DFT results

[DFT (r2SCAN)] orthorhombic Lu2Mo3O12, B interstitial (B_i): binding energy of a single interstitial B atom = -1.02 eV, relaxation volume Ω_rel of an interstitial boron atom = 8.0 Å^3, net cell magnetic moment change ΔM for one added B atom = 1 Bohr magnetons